According to DFT-r2SCAN, CaAu2Bi intermetallic (Fm-3m, cubic) has a λ_dip (reflectance) of 510 nm and a R at the reflectance dip of 55 %. At the DFT-r2SCAN level, SrAlSi (P-6m2) (remark: metallic, and in good metals electrons carry most of the heat) shows a B/G ratio of 1.32, a v_l of 5.95 km s⁻¹, a speed of sound (transverse waves) of 3.66 km s⁻¹, a mean sound velocity v_m of 4.04 km s⁻¹, a Debye temperature T_D of 411 K and a minimum lattice thermal conductivity of 0.87 W/(m K). At the r²SCAN with the coupling to phonons level, Y3AlSi5 (I41md) (spin-orbit: if heavy) shows a linear specific heat coefficient γ_el (r2SCAN, incl. any SOC correction) of 18.14 mJ/(mol K²). According to DFT-r2SCAN, Zr2TiNi4Ge4 (Immm) has a calculated density of 7.814 g/cc, a mean NN distance of 2.470 angstrom, a lattice parameter a of 3.905 angstrom, a lattice parameter b of 6.411 angstrom, a lattice parameter c of 12.83 angstrom and an average distance between Zr and its 6 nearest neighbours of 2.808 angstrom.